Simulation summary

Compound  Symmetry  Functional  Magnetic moment per formula unit [μB]
cesium uranium chloride Cs2UCl6  P-3m1  r2SCAN  2.00